Calculated properties

Calculations on Hf2PtSi2 (C2/m) with DFT (r2SCAN) yield a cell volume V (Z = 4) of 332.4 Å³.
With PBE+D3(BJ), we obtain for MgPb (P4/mmm) a volume of the unit cell of 49.86 Å³ and a number of formula units Z of 1.